{"compound": "AgErS₂", "space_group": "No. 109", "method": "r2SCAN", "electron effective mass in the ab plane [m_0]": 0.34, "conduction-band effective mass along c [m_0]": 0.23}
{"compound": "TaCo4B2", "space_group": "Cmmm", "method": "r2SCAN", "n(Ta 5d) per atom summed over filled states": 3.9, "Ta 5d-band center vs. EF (occupied states) [eV]": -3.65, "n(Co 3d) per atom summed over filled states": 7.8, "Co 3d-band center vs. EF (occupied states) [eV]": -2.71, "n(B 2p) per atom summed over filled states": 2.8, "B 2p-band center vs. EF (occupied states) [eV]": -4.68}
{"compound": "AuIn2", "space_group": "Fm-3m", "method": "r2SCANh", "E_form [eV atom⁻¹]": -0.32, "measured": "formation enthalpy -18 kcal/mol (298.15 K)"}
{"compound": "N₁₂P₆SZn₄", "space_group": "No. 217", "system": "point defect Nᵢ", "method": "r2SCAN with HSE06 band edges", "remark": "further charges may be stable", "zero-phonon energy for hole capture at a centre of charge -1 [eV]": 3.15, "Franck–Condon relaxation energy on hole trapping by the -1 charge state [eV]": 0.51, "mean phonon energy of the q → q + 1 hole-capture transition with q = -1 [meV]": 63, "classical NMP hole-capture barrier (initial charge state -1) [eV]": 3.39, "PL band maximum ħω_max for radiative capture of a VBM hole in charge state -1 [eV]": 2.64, "FWHM at 300 K of the luminescence from hole capture by a centre of charge -1 [eV]": 0.46}
{"compound": "CdMnSSe", "space_group": "No. 25", "system": "FM state", "method": "r2SCAN", "computed bandgap energy [eV]": 0.74}
{"compound": "Hf₃O₈Pb", "space_group": "No. 3", "method": "r2SCAN", "E_above_hull [meV atom⁻¹]": 35, "cohesive energy Ec [eV atom⁻¹]": 6.78, "density ρ [g/cc]": 9.57, "formation energy with SOC [eV atom⁻¹]": -3.032}
{"compound": "Mo6GeSi", "space_group": "Pm-3", "method": "r2SCAN", "average Bader charge of Mo [e]": 0.21, "average Bader charge of Ge [e]": -0.65, "average Bader charge of Si [e]": -0.61}
{"compound": "CdAlSbSe", "space_group": "R3m", "system": "-2% biaxial strain in the (0001) plane", "method": "evGW0@r2SCAN", "computed bandgap energy [eV]": 1.49}
{"compound": "InPd₂Sr₂", "space_group": "No. 43", "method": "r2SCAN", "colour parameter L*": 80, "a*": 1, "b*": 9, "C* (CIELAB color)": 9}
{"compound": "MnMo₇", "space_group": "No. 123", "system": "(100) plane strained biaxially by +1.6%", "method": "PBEsol", "mean atomic volume [A^3/atom]": 15.1}
{"compound": "NiO₈Tc₂", "space_group": "No. 147", "method": "r2SCAN+U", "mean atomic volume [A^3/atom]": 15.7}
{"compound": "zinc-blende AlAs", "space_group": "F-43m", "system": "C on As's site next to Te on As's site", "method": "HSE06", "total magnetisation (charge state 0) [Bohr magnetons]": 0}
{"compound": "CaPd3Au", "space_group": "Imma", "method": "r2SCAN", "unscreened Drude plasma frequency ħω_p [eV]": 4.25, "lowest principal unscreened plasma frequency [eV]": 3.37, "lowest volume plasmon energy Ep [eV]": 8.37, "localised surface plasmon Q factor (−ε1/ε2) for 633 nm light": 0.16, "αs (opaque sample) [%]": 40, "luminous transmittance T_lum for a 10 nm thin film [%]": 26}
{"compound": "N₅Sm₄Ta (110)", "space_group": "No. 12", "method": "r2SCAN", "E_vac − EF [eV]": 2.54}
{"compound": "La6FeTl2", "space_group": "C2/m", "method": "r2SCAN+rVV10", "density ρ [g/cc]": 7.77, "decomposition energy (negative if stable) [meV atom⁻¹]": 51, "cohesive energy Ec [eV atom⁻¹]": 4.13, "density of states at the Fermi level [per eV per atom]": 0.72}
{"compound": "BaPd4P2", "space_group": "Cmmm", "method": "r2SCAN", "imaginary part of the dielectric constant due to interband transitions at 3 eV": 10, "imaginary part of the dielectric constant due to interband transitions at 5 eV": 4.5}